r2SCAN meta-GGA run on SnNiNd (space group #62) finished: logarithmic moment ω_log of the Eliashberg spectral function at the r2SCAN level = 11.2 meV, λL (clean limit, r2SCAN) = 86 nm, ξ0 (clean limit, r2SCAN) = 226 nm, Fermi-surface variation of the superconducting energy gap Δ calculated with r2SCAN = 29 %, λ⟨ω²⟩ (r2SCAN) = 91 meV²